[DFT (r2SCAN)] rhabdophane-type NdPO4, at T = 600 K: κph ∥ a = 2.0 W/(m·K), b-axis lattice thermal conductivity = 2.0 W/(m·K), κL along c = 3.6 W/(m·K)
[DFT (r2SCAN)] LaCu2Ge2 (I4/mmm): intrinsic resistivity at 300 K = 15.0 uOhm cm
[DFT (r2SCAN)] K2TcO4 (C2/m, monoclinic): formation enthalpy = -1.85 eV/atom
[optB86b-vdW] pyrochlore Y2Ti2O7: calculated bandgap energy = 2.85 eV
[DFT (r2SCAN)] (100)-oriented CaCo2Sn2 surface (I4/mmm, tetragonal), d_slab = 8.3 Å: average DOS within approximately ±0.2 eV of the Fermi level = 0.527 states/eV per atom, spin polarisation near the Fermi level = -33.68 %, largest on-site spin moment = 1.872 Bohr magnetons
[r²SCAN+U] Na3MnCr2O6 (C2/m, monoclinic): average atomic basin volume of sodium from Bader analysis = 7.5 Å³, average atomic basin volume of manganese from Bader analysis = 8.0 Å³, average atomic basin volume of chromium from Bader analysis = 7.8 Å³, average atomic basin volume of oxygen from Bader analysis = 12.9 Å³
[r²SCAN+rVV10 with HSE06 band edges] barium hydride chloride (001) deposited on lanthanum borate (101): valence band offset of BaHCl with respect to LaBO3 = 1.25 eV, conduction band offset of BaHCl with respect to LaBO3 = -1.05 eV
[DFT (r2SCAN)] Ti2Rh4SiGe (Cmmm, orthorhombic), (001) plane strained biaxially by -0.75% (remark: without LO-TO splitting): top zone-centre optical mode = 360 cm^-1
[rVV10] HfTaSnS6 (P3m1, trigonal), neutral missing sulfur atom (site 5 of 6), 36-atom host supercell: average DOS within approximately ±0.4 eV of the Fermi level = 0.234 states/eV per atom
[DFT (r2SCAN)] Na2YbMgS3 (Pnma): ρ = 3.77 g/cm3, E_compound − E_competing phases = 47 meV atom⁻¹, cohesive energy = 3.80 eV/atom
[DFT (r2SCAN)] GaMo4Te4S4 (F-43m, cubic): abs(CQ) for S = 9.01 MHz, highest-frequency S NQR line = 4.53 MHz
[DFT (r2SCAN)] RbNa3(NO3)4 (R32, rhombohedral): average atomic basin volume of rubidium from Bader analysis = 24.5 Å³, average atomic basin volume of sodium from Bader analysis = 8.6 Å³, average atomic basin volume of nitrogen from Bader analysis = 6.0 Å³, average atomic basin volume of oxygen from Bader analysis = 16.9 Å³
[DFT (r2SCAN)] Ca2MgCu3As4 (P-4m2, tetragonal): Fermi-level DOS projected onto Ca 3d orbitals (per eV per Ca atom) = 0.080, Fermi-level DOS projected onto Cu 3d orbitals (per eV per Cu atom) = 0.077, Fermi-level DOS projected onto As 4s orbitals (per eV per As atom) = 0.020, Fermi-level DOS projected onto As 4p orbitals (per eV per As atom) = 0.19
[DFT (r2SCAN)] CoNiPt2 (P4/mmm, tetragonal): volume dependence of the magnetic moment, ∂ln m/∂ln V = 0.64, B = 229 GPa
[DFT (r2SCAN)] Co2Ni6Pt (C2/m, monoclinic): density of states at the Fermi energy including spin-orbit interaction = 0.94 per eV per atom, E_coh with spin-orbit coupling = 4.67 eV/atom
[DFT (r2SCAN)] Mg5Se4S (Immm, orthorhombic), neutral missing magnesium atom, 2a site (0, 0, 0), Mg-rich conditions: E_form = 4.73 eV